Computed values

Crystal, Space group, Functional, Cell volume (Z = 1) [Å³], Volume per atom [Å³]
LaYRu6Si4, Pmmm, PET-OMat-S (machine-learned potential), 198.4, 16.54